Computed values

- Ag2HgSiSe2S2 in C2: DFT-r2SCAN electron mass (along b) 0.16 m_e, electron mass (at 11° from the normal to the ab plane) 0.16 m_e, electron mass (at 11° from a) 0.24 m_e
- In$_2$HfO$_5$ in Pnma: DFT-r2SCAN electron mass (along a) 0.27 m_e, electron mass (along b) 0.28 m_e, electron mass (along c) 0.29 m_e
- Ba$_8$Ca$_3$Nb$_5$O$_{24}$ in I4/mmm: DFT-r2SCAN magnetisation 0.019 T, spin polarisation at Fermi level -80 %
- Mo$_5$Rh$_6$Pd in Immm: DFT-r2SCAN colour CIELAB (L*) 86, colour CIELAB (a*) 1, colour CIELAB (b*) 1, colour CIELAB (C*) 1